Calculations on CaPbNb2O6 (space group Amm2, no. 38) with DFT (PBEsol) yield a volume of the unit cell (20 atoms) of 254.2 Å³.
Calculations on K2AgInBr6 (space group Fm-3m) with DFT (LDA) yield a volume of the unit cell of 1224 Å³ and a number of atoms in the cell of 40.